Calculated properties

zinc-blende GaAs [F-43m], vacancy of As next to interstitial H
functional: r²SCAN
remark: v_As–H_i can rearrange into a lower defect
metastable (2+/+) level relative to the valence band maximum: 0.53 eV
metastable (+/0) level relative to the valence band maximum: 0.15 eV
metastable (0/-) level relative to the valence band maximum: 0.92 eV